Simulation summary

Crystal & Space group & Case & Theory & Remark & Result \\
\hline
BaSr(SeO4)2 & No. 148 & p-type carriers & r2SCAN with spin–orbit coupling & The holes are so heavy that they may hop rather than move in bands, which the calculation assumes & Seebeck coefficient S at T = 900 K and doping concentration 1e+18 cm⁻³ 883 uV/K; Seebeck coefficient S at T = 900 K and doping concentration 1e+19 cm⁻³ 685 uV/K; Seebeck coefficient S at T = 900 K and doping concentration 1e+20 cm⁻³ 486 uV/K; Seebeck coefficient S at T = 900 K and doping concentration 1e+21 cm⁻³ 289 uV/K \\
Sr3AgSbO6 & No. 167 & conduction electrons & HSE06 with spin–orbit coupling & - & Seebeck coefficient S at T = 900 K and doping concentration 1e+18 cm⁻³ -512 uV/K; Seebeck coefficient S at T = 900 K and doping concentration 1e+19 cm⁻³ -316 uV/K; Seebeck coefficient S at T = 900 K and doping concentration 1e+20 cm⁻³ -139 uV/K \\